DFT results

Formula	Symmetry	Functional	Result
high-temperature monoclinic bismuth(III) phosphate	-	r²SCAN+rVV10	conventional cell volume 159.2 Å³; number of formula units Z 2; volume per atom 13.27 Å³
ZrTiO4	P21212	SevenNet-l3i5 (machine-learned potential)	volume of the unit cell (12 atoms) 141.1 Å³; volume per atom 11.76 Å³
Ta3Te2	Cmme, no. 67	r²SCAN+rVV10	unit cell volume 1196 Å³; number of formula units Z 8; volume per atom 29.90 Å³
KNCO	R3m, no. 160	vdW-DF-cx	volume of the unit cell (hexagonal axes, 12 atoms) 235.4 Å³